First-principles data

At the HSE06 hybrid DFT level, the (10-110) surface of CdCl2-type NiI2 in R-3m (ending in I over Ni, from the bulk band edges) shows a surface IP of 6.3 eV.
According to r2SCAN meta-GGA, YHfAu6 in Pmm2 has an unscreened Drude plasma energy of 4.30 eV, a minimum unscreened plasma energy over polarizations of 3.99 eV, a lowest plasmon energy of 11.93 eV, a quasi-static Q_LSPR (−ε_1/ε_2) at 633 nm of 0.01, an absorptance averaged over the solar spectrum in the opaque limit of 40 % and a daylight transmission at 10 nm thickness of 30 %.
According to r2SCAN + spin-orbit coupling, hole carriers in Ca2(CO3)F2 in Pbcn (remark: The holes are so heavy that they may hop rather than move in bands, which the calculation assumes) has a S (300 K, doping 1e+18 cm⁻³) of 847 uV/K, a S (300 K, doping 1e+19 cm⁻³) of 649 uV/K, a S (300 K, doping 1e+20 cm⁻³) of 450 uV/K and a S (300 K, doping 1e+21 cm⁻³) of 251 uV/K.
According to r2SCAN+rVV10, CsBaSb in P4/nmm has a m_h (∥ ab) of 0.93 m_e and a hole effective mass along [001] of 2.7 m_e.